GeBiSe3 (R-3) / rev-vdW-DF2 (remark: doubtful: the gap is so narrow that the bands may be inverted) / me*: 0.10 m_e
ordered Cs0.75Rb0.25F (I4/mmm) / r2SCAN / me*: 0.44 m_e
α-MoCl3 (C2/m) / r2SCAN+U+rVV10 / me*: 7.40 m_e
LiBa2Sr2Bi3O12 (Fmmm) / PBEsol / me*: 0.27 m_e
TiSn3S3Se5 (P3m1) / r2SCAN+D3(BJ) (remark: doubtful) / me*: 0.90 m_e
SrReF6 (R-3m), with the lattice vectors of BaReF6 / PBEsol (remark: doubtful) / me*: 5.12 m_e
Cs2KNaOI2 (Immm) / PBEsol / me*: 0.35 m_e
TlBrF (Pm) / r2SCAN+rVV10 / me*: 1.00 m_e
Zn2Ga3AlO8 (R-3m), shear strain of +1.8% between the [1-100] and [0001] directions / LDA / me*: 0.27 m_e
B7N4P3 (I-4m2) / PBEsol / me*: 0.32 m_e
Ba3SrTa2O9 (P63/mmc) / r2SCAN / me*: 1.60 m_e
Cs2MgZnP2 (Ibam) / r2SCAN+rVV10 / me*: 0.39 m_e
moganite (silicon dioxide), +3% [100] uniaxial strain, lateral dimensions fixed / MGGAC / me*: 0.51 m_e; vs measured: SiO2 (amorphous): electron mass 0.5 m_e (film, tunnelling effective mass, thermally grown thin oxide, Fowler-Nordheim tunnelling)
TbBO3 (Ama2) / r2SCAN / me*: 0.54 m_e
Au2C2N2SeS (Pm) / HLE16 / me*: 1.23 m_e
Li3ClI2 (Imm2) / r2SCAN (remark: doubtful) / me*: 0.42 m_e
Mg3CdZn2S6 (P3m1) / PBEsol / me*: 0.21 m_e
LiAl2NbO6 (R3) / PBEsol (remark: doubtful) / me*: 2.41 m_e
wurtzite magnesium telluride / r2SCAN+rVV10 / me*: 0.20 m_e
NaTlIn2Cl4 (P2/m) / r2SCAN+rVV10 / me*: 0.52 m_e
Na2ZnGeTe4 (I-4), with the lattice vectors of Na2ZnSnTe4 / HSE06 / me*: 0.28 m_e
C7H7N2O8Pr (P-1) / r2SCAN+rVV10 / me*: 6.20 m_e
Sr3YCoO6 (R-3c) / r2SCAN+U / me*: 7.90 m_e
BaGeS2 (Pmc2_1) / r2SCAN+rVV10 / me*: 0.51 m_e